Calculated properties

Crystal & Space group & Method & Remark & Result \\
\hline
As$_{3}$LaO$_{9}$ & C222$_{1}$, No. 20 & r2SCAN & - & band gap pressure coefficient 30.6 meV/GPa; calculated bandgap volume deformation potential α$_{V}$ -1.74 eV; calculated volume deformation potential of the minimum direct band gap -1.75 eV; hydrostatic bulk modulus 57.1 GPa \\
AlB$_{2}$InO$_{6}$ & R-3, No. 148 & r2SCAN & - & band gap pressure coefficient 56.0 meV/GPa; calculated bandgap volume deformation potential α$_{V}$ -10.7 eV; calculated volume deformation potential of the minimum direct band gap -10.8 eV; hydrostatic bulk modulus 192 GPa \\
ZnMnWO$_{6}$ (zinc manganese tungsten oxide) & P4$_{2}$nm, No. 102 & r2SCAN+U & - & band gap pressure coefficient 20.1 meV/GPa; calculated bandgap volume deformation potential α$_{V}$ -4.23 eV; calculated volume deformation potential of the minimum direct band gap -4.23 eV; logarithmic volume derivative of the magnetic moment 0.54; hydrostatic bulk modulus 211 GPa \\
FeMoTe2 & P3m1 & r2SCAN+rVV10 & - & band gap pressure coefficient -22.6 meV/GPa; calculated bandgap volume deformation potential α$_{V}$ 0.76 eV; calculated volume deformation potential of the minimum direct band gap 1.66 eV; logarithmic volume derivative of the magnetic moment 2.47; hydrostatic bulk modulus 33.4 GPa \\
SrMg2Ti2O7 & Imm2 & r2SCAN & - & band gap pressure coefficient -19.0 meV/GPa; calculated bandgap volume deformation potential α$_{V}$ 2.50 eV; calculated volume deformation potential of the minimum direct band gap 3.74 eV; hydrostatic bulk modulus 132 GPa \\
KNaNdO$_{5}$Ta & P4/nmm, No. 129 & r2SCAN & 4f levels left out & band gap pressure coefficient 9.7 meV/GPa; calculated bandgap volume deformation potential α$_{V}$ -0.80 eV; calculated volume deformation potential of the minimum direct band gap -0.80 eV; hydrostatic bulk modulus 81.7 GPa \\
BaCuScSe$_{2}$Te & Cmcm, No. 63 & r2SCAN+rVV10 & - & band gap pressure coefficient -7.2 meV/GPa; calculated bandgap volume deformation potential α$_{V}$ 0.33 eV; calculated volume deformation potential of the minimum direct band gap -0.34 eV; hydrostatic bulk modulus 46.2 GPa \\
eldfellite (FeNaO$_{8}$S$_{2}$) & - & r2SCAN+U & - & band gap pressure coefficient 12.1 meV/GPa; calculated bandgap volume deformation potential α$_{V}$ -0.41 eV; calculated volume deformation potential of the minimum direct band gap -0.45 eV; logarithmic volume derivative of the magnetic moment 0.00; hydrostatic bulk modulus 33.8 GPa \\
RbAuS & Cmcm & r2SCAN+rVV10 & - & band gap pressure coefficient -13.2 meV/GPa; calculated bandgap volume deformation potential α$_{V}$ 0.27 eV; calculated volume deformation potential of the minimum direct band gap -0.44 eV; hydrostatic bulk modulus 20.4 GPa \\
half-Heusler BiGdNi & - & r2SCAN & - & band gap pressure coefficient 3.9 meV/GPa; calculated bandgap volume deformation potential α$_{V}$ -0.33 eV; calculated volume deformation potential of the minimum direct band gap -7.16 eV; logarithmic volume derivative of the magnetic moment 0.07; hydrostatic bulk modulus 85.4 GPa \\